At the PET-OMAD-S (machine-learned potential) level, PdAuGaSb [P3m1] shows a volume of 19.5 Å³ per atom. At the r²SCAN+rVV10 level, PdBr2F [Immm] shows a volume of 21.6 Å³ per atom. At the r²SCAN level, Li2CoAl2Si [P3m1] shows a volume of 12.2 Å³ per atom. At the GGA-PBE level, AlWMoNi [F-43m] shows a volume of 14.5 Å³ per atom. At the r²SCAN+rVV10 level, Ta3SiC2S4 [P-3m1] shows a volume of 15.6 Å³ per atom. At the r²SCAN+rVV10 level, LiLa3Bi5 [P63/mcm] shows a volume of 29.9 Å³ per atom. At the r²SCAN level, Ni2Ge [P6_3/mmc] shows a volume of 11.5 Å³ per atom. At the r²SCAN level, Au2As2O7 [Imm2] shows a volume of 16.5 Å³ per atom.